When orthorhombic Mo₂TiVTe₈ [Pmm2, #25] is calculated with rVV10 (remark: another spin order may be lower), the total spin moment is 0.69 μB/formula unit.
When orthorhombic V₃ZnO₈ [Iba2, #45] is calculated with r2SCAN+U (remark: the magnetic order is undecided), the net moment per formula unit is 1.00 μB.
We ran r2SCAN+rVV10 on cubic Be₃ZnTe₄ [P4̄3m, #215] and found that its total magnetic moment per formula unit is 0.00 μB.
We ran DFT-r2SCAN on tetragonal RuLiSb [P4/nmm, #129] and found that its magnetic moment is 0.00 μB/formula unit.
We ran DFT-r2SCAN on tetragonal CoAgCuCa₂O₂S₂ [I4̄m2, #119] (remark: another spin order may be lower) and found that its total spin moment is 2.42 μB per formula unit.
We ran DFT-r2SCAN on tetragonal Al₂PtFe₂ [I4/mmm, #139] (remark: the magnetic order is undecided) and found that its net magnetic moment is 4.7 μB per formula unit.
When rhombohedral Ru₂NbTi [R3̄m, #166] is calculated with DFT-r2SCAN, the M_tot is 0.00 μB per formula unit.
When hexagonal AlNiZr [P6̄2m, #189] is calculated with DFT-PBE, the magnetic moment per formula unit is 0.00 μB.
We ran DFT-HSE06 on Cs2CaTa2O7 [R-3m] and found that its magnetic moment is 0.00 μB/formula unit.
We ran DFT-PBEsol on trigonal ReMoS₃Se [P3m1, #156] and found that its magnetic moment is 0.00 μB per formula unit.
We ran r2SCAN+rVV10 on tetragonal Sn₂OS [P4/nmm, #129] and found that its net moment is 0.00 μB/formula unit.
We ran r2SCAN+U on beta′-molybdic oxide and found that its net moment per formula unit is 0.00 μB.